Calculated properties

Calculations on CoFe<sub>2</sub>Ni (space group Pmmm, No. 47) with EAM (force field) yield a unit cell volume of 45.48 Å³ and a number of atoms in the cell of 4.
With GGA-PBEsol, we obtain for SiGe (space group P63mc) a unit cell volume (12 atoms) of 254.7 Å³.
With r²SCAN, we obtain for TlAlF<sub>4</sub>·H<sub>2</sub>O (space group P-1, No. 2) a unit cell volume (18 atoms) of 224.1 Å³.
With r2SCAN+rVV10, we obtain for OSn (space group Cmce, No. 64) a unit cell volume (16 atoms) of 282.7 Å³.